First-principles data

Task: estimate the r2SCAN result for ZrTi (Amm2).
Answer: elastic constant C<sub>44</sub> 46.1 GPa, elastic constant C<sub>55</sub> 45.8 GPa and elastic constant C<sub>66</sub> 41.6 GPa

Q: What does r2SCAN give for Sn<sub>3</sub>ZnPd<sub>4</sub>Ba<sub>2</sub> (P-4m2)?
A: The reflectance at 450 nm is 38 %, the reflectance at 550 nm is 62 %, the reflectance at 633 nm is 63 % and the reflectance at 650 nm is 63 %.

Task: estimate the r2SCAN+D3(BJ) result for BiSF (P3m1).
Answer: theoretical minimum vertical band gap 1.862 eV

Task: estimate the r2SCAN+rVV10 result for a-Ge<sub>26</sub>As<sub>28</sub>Te<sub>18</sub>Se<sub>28</sub> (remark: a learned potential made the glass).
Answer: density (d) 4.836 g/cc, Young's modulus 23.873 GPa, ⟨CN⟩ 2.797, mean bond length 2.497 Å and formation energy per atom -0.023 eV atom⁻¹

Q: What does r2SCAN give for ScSr<sub>2</sub>SbO<sub>6</sub> (P2<sub>1</sub>/c) (calculated at 300 K)?
A: The phonon frequency below which 50% of the heat is carried for a grain size of 100 nm is 86 cm⁻¹ and the phonon frequency below which 90% of the heat is carried for a grain size of 100 nm is 349 cm⁻¹.

Task: estimate the HISS result for AgAlSiSe4 (I-4) (-1% uniaxial strain along [001]).
Answer: theoretical minimum vertical band gap 3.715 eV

Q: What does r2SCAN+U give for MnNaCs<sub>2</sub>F<sub>6</sub> (I4/mmm)?
A: The magnetization M is 0.40 μ_B/atom.

Q: What does r2SCAN give for a C<sub>Si</sub>-Va<sub>Si</sub> pair in alpha-quartz SiO<sub>2</sub> (remark: C_Si–v_Si(-2) has rearranged away from the named sites; the host may rearrange around C_Si–v_Si(-2); C_Si–v_Si(-2) may not be converged; C_Si–v_Si can rearrange into a lower defect; the host may rearrange around v_Si(-2))?
A: The complex binding energy (energy cost of separating the pair) for C<sub>Si</sub><sup>0</sup> + Va<sub>Si</sub><sup>-2</sup> → (C<sub>Si</sub>-Va<sub>Si</sub>)<sup>-2</sup> is 1.33 eV.